Calculated properties

K at an interstitial site (Kᵢ) in thortveitite-type In₂Si₂O₇ was studied in r2SCAN, against HSE06's band edges, where its position of the defect's donor level below E_CBM equals 0.80 eV and its energy separation between the deepest defect level and the nearest band edge equals 0.80 eV.

Within r2SCAN, against HSE06's band edges, Ni on Al's site in SrAl4O7 in C2/c is found to have a position of the defect's donor level below E_CBM of 4.82 eV, a defect acceptor level above the valence band edge of 2.58 eV and an energy separation between the deepest defect level and the nearest band edge of 2.58 eV.